Simulation summary

Q: What does r²SCAN+rVV10 give for monoclinic MnCr2Se4 in C2/m?
A: The ρ is 5.67 g/cm^3, the E_compound − E_competing phases is 16 meV atom⁻¹ and the crystal binding energy relative to isolated atoms is 3.98 eV/atom.

Task: estimate the DFT (PBE) result for tetragonal Be5O2N2 in P-4m2.
Answer: ρ 2.78 g/cm^3, E_compound − E_competing phases 102 meV atom⁻¹ and crystal binding energy relative to isolated atoms 5.64 eV/atom